NiMg$_4$Sb (space group Immm, No. 71)
functional: r²SCAN
interband ε2 (3 eV): 17
interband ε2 (5 eV): 3.8

Pd$_{14}$MgSb (space group P4/mmm, No. 123)
functional: r²SCAN
interband ε2 (0.5 eV): 116
interband ε2 (0.75 eV): 67
interband ε2 (1 eV): 48
interband ε2 (1.25 eV): 36
interband ε2 (1.5 eV): 27
interband ε2 (2 eV): 19